Computed values

formula & space group & functional & remark & result \\
\hline
Au$_{2}$RuO$_{6}$ & P$\bar{4}$n2, No. 118 & r²SCAN & - & density 8.52 g/cm³; energy above competing phases 85 meV/atom; cohesive energy 3.75 eV/atom \\
melt-quenched amorphous Ga-Zn-Mg-O (cation ratio Ga:Zn:Mg = 63:32:5) & - & r2SCAN+rVV10 & a learned potential made the glass & density 5.13 g/cm³ \\
amorphous molybdenum-copper (77 at.% Mo and 23 at.% Cu) & - & r²SCAN & a learned potential made the glass & density 9.730 g/cm³; mean coordination 12.7; mean bond length 2.812 Å; formation energy 0.348 eV/atom \\
ZnBe$_{3}$Se$_{4}$ & Pmn2$_{1}$, No. 31 & r2SCAN+rVV10 & - & density 4.63 g/cm³; energy above competing phases 16 meV/atom; cohesive energy 3.92 eV/atom \\